Formula & Symmetry & Functional & Remark & Result \\
\hline
ZrTa2N & I4/mmm & r²SCAN & - & density 12.36 g/cm³; energy above competing phases 21 meV/atom; cohesive energy 7.56 eV/atom; states at Fermi level 0.40 per eV per atom \\
amorphous (Al2O3)0.64(La2O3)0.18(Y2O3)0.18 & - & r2SCAN+rVV10 & a learned potential made the glass & density 4.268 g/cm³; Young's modulus 121.434 GPa; mean coordination of the cations 5.229; mean bond length 2.076 Å; formation energy -3.453 eV/atom \\